Ag5Cu3 in P2/m, monoclinic was studied in EAM (force field), where its bulk modulus equals 115 GPa. Within r2SCAN, Ca2Ru2BP2 in C2/m, monoclinic is found to have a resistivity times mean free path along worst axis of 114 ×10⁻¹⁶ Ω m².